We ran r²SCAN+U on FeRu2O6 in P42/mnm and found that its resistivity times mean free path along worst axis is 115 ×10⁻¹⁶ Ω m².
We ran r2SCAN meta-GGA on Hf3NiPd2GaAl2 in Amm2 and found that its plasma frequency is 3.07 eV, its rms Fermi velocity is 5.04 ×10⁵ m/s, its resistivity times mean free path is 26.7 ×10⁻¹⁶ Ω m², its lowest plasma frequency is 0.97 eV, its highest plasma frequency is 5.12 eV and its resistivity times mean free path along best axis is 9.66 ×10⁻¹⁶ Ω m².
We ran r2SCAN meta-GGA on IrLa2Si in P21/m and found that its reflectance (450 nm) is 45 %, its reflectance (550 nm) is 48 %, its reflectance (633 nm) is 46 % and its reflectance (650 nm) is 47 %.
When ordered Ag2Te0.5S0.5 in C2/c is calculated with r2SCAN meta-GGA, the electrons per atom (filled shells, S 3p) is 5.0 and the band centre from the Fermi level (filled shells, S 3p) is -3.89 eV.
When magnesium pyroarsenate in C2 is calculated with r2SCAN meta-GGA, the shear modulus is 54 GPa and the Young's modulus is 141 GPa.
When holes in tetragonal SrZrO3 in I4/mcm is calculated with r²SCAN+SOC, the Seebeck coefficient at 900 K (doping 1e+18 per cm³) is 898 μV/K, the Seebeck coefficient at 900 K (doping 1e+19 per cm³) is 699 μV/K, the Seebeck coefficient at 900 K (doping 1e+20 per cm³) is 501 μV/K and the Seebeck coefficient at 900 K (doping 1e+21 per cm³) is 305 μV/K.
We ran HSE06 hybrid DFT on a substitutional chlorine impurity at the oxygen site in strontium stannate in Imma (site 8g at 0.25 0.04 0.25) (remark: further charges may be stable; The perfect crystal gains by a distortion that a defect or a carrier set off in another calculation, so it is probably unstable at 0 K, and these numbers are for the undistorted form) and found that its transition level above valence band (+1/0) is 3.45 eV and its transition level below conduction band (+1/0) is 0.02 eV.
When KBPO4F in Cc is calculated with r2SCAN meta-GGA, the largest Pockels coefficient is 0.96 pm/V, the largest n3r is 3.19 pm/V and the largest n3r over the permittivity along the field is 0.70 pm/V.